r²SCAN gives CsLaO₆Ti₂ (P4/mmm, No. 123) a theoretical bandgap of 2.02 eV. r2SCAN+rVV10 predicts that BiFeLa₂Y (P4/mmm, No. 123) has an imaginary dielectric function ε2 (interband only) at 0.5 eV of 24, an imaginary dielectric function ε2 (interband only) at 0.75 eV of 11, an imaginary dielectric function ε2 (interband only) at 1 eV of 14, an imaginary dielectric function ε2 (interband only) at 1.25 eV of 16, an imaginary dielectric function ε2 (interband only) at 1.5 eV of 17 and an imaginary dielectric function ε2 (interband only) at 2 eV of 18. r²SCAN predicts that dilute-limit Ga incorporation in hexagonal Mn₃Sn (P6₃/mmc, No. 194) (remark: it replaces Sn) has an enthalpy of solution at saturation of 0.33 eV and a volume change of -7.7 Å³ per solute atom. r²SCAN predicts that Al₃Co₅ (Cmmm, No. 65) has a ρ of 6.83 g/cm^3, an E_compound − E_competing phases of 26 meV atom⁻¹, a cohesive energy per atom of 4.68 eV per atom and a DOS at the Fermi level of 0.21 per eV per atom.